First-principles data

At the r2SCAN+rVV10 level, a-Te0.48Ge0.23Sb0.18Se0.11 (remark: a learned potential made the glass; this method failed its lab check; its conductivities tend to be low) shows a thermal conductivity (Allen-Feldman, 300 K) of 0.145 W m⁻¹ K⁻¹ and a coefficient of thermal diffusivity at 300 K of 0.119 mm²/s.

According to r2SCAN+rVV10, amorphous Si81Al19 oxynitride with 50% N (remark: a learned potential made the glass; this method failed its lab check; its conductivities tend to be low) has a thermal conductivity (Allen-Feldman, 300 K) of 1.19 W m⁻¹ K⁻¹ and a coefficient of thermal diffusivity at 300 K of 0.594 mm²/s.

At the r2SCAN+rVV10 level, a-Si0.66Mg0.34O1.66 (remark: a learned potential made the glass; this method failed its lab check; its conductivities tend to be low) shows a thermal conductivity (Allen-Feldman, 300 K) of 0.986 W m⁻¹ K⁻¹ and a coefficient of thermal diffusivity at 300 K of 0.492 mm²/s.

According to r2SCAN+rVV10, a-La0.61Zr0.39O1.7 (remark: a learned potential made the glass; this method failed its lab check; its conductivities tend to be low) has a thermal conductivity (Allen-Feldman, 300 K) of 0.817 W m⁻¹ K⁻¹ and a coefficient of thermal diffusivity at 300 K of 0.362 mm²/s.

At the r2SCAN+rVV10 level, a-S0.39Ge0.37Sb0.24 (remark: a learned potential made the glass; this method failed its lab check; its conductivities tend to be low) shows a thermal conductivity (Allen-Feldman, 300 K) of 0.194 W m⁻¹ K⁻¹ and a coefficient of thermal diffusivity at 300 K of 0.132 mm²/s.

According to r2SCAN+rVV10, a-Y0.71Si0.29O1.65 (remark: a learned potential made the glass; this method failed its lab check; its conductivities tend to be low) has a thermal conductivity (Allen-Feldman, 300 K) of 0.816 W m⁻¹ K⁻¹ and a coefficient of thermal diffusivity at 300 K of 0.362 mm²/s.

According to r2SCAN+rVV10, a-Ti0.57Zr0.23Pb0.2O1.8 (remark: a learned potential made the glass; this method failed its lab check; its conductivities tend to be low) has a thermal conductivity (Allen-Feldman, 300 K) of 0.874 W m⁻¹ K⁻¹ and a coefficient of thermal diffusivity at 300 K of 0.364 mm²/s.

According to r2SCAN+rVV10, a-Si0.38Ge0.31Se0.31 (remark: a learned potential made the glass; this method failed its lab check; its conductivities tend to be low) has a thermal conductivity (Allen-Feldman, 300 K) of 0.262 W m⁻¹ K⁻¹ and a coefficient of thermal diffusivity at 300 K of 0.172 mm²/s.

At the r2SCAN+rVV10 level, a-Ti0.91Al0.09Ox (remark: a learned potential made the glass; this method failed its lab check; its conductivities tend to be low) shows a thermal conductivity (Allen-Feldman, 300 K) of 1.27 W m⁻¹ K⁻¹ and a coefficient of thermal diffusivity at 300 K of 0.470 mm²/s.

At the r2SCAN+rVV10 level, amorphous indium tin oxide (Sn/(In+Sn) = 0.17) (remark: a learned potential made the glass; this method failed its lab check; its conductivities tend to be low) shows a thermal conductivity (Allen-Feldman, 300 K) of 0.804 W m⁻¹ K⁻¹ and a coefficient of thermal diffusivity at 300 K of 0.324 mm²/s.

According to r2SCAN+rVV10, a-C0.95B0.05 (ρ = 3.021 g/cm³) (remark: a learned potential made the glass; this method failed its lab check; its conductivities tend to be low) has a thermal conductivity (Allen-Feldman, 300 K) of 2.24 W m⁻¹ K⁻¹ and a coefficient of thermal diffusivity at 300 K of 1.09 mm²/s.

According to r2SCAN+rVV10, a-Te0.42Ge0.4Se0.18 (remark: a learned potential made the glass; this method failed its lab check; its conductivities tend to be low) has a thermal conductivity (Allen-Feldman, 300 K) of 0.147 W m⁻¹ K⁻¹ and a coefficient of thermal diffusivity at 300 K of 0.115 mm²/s.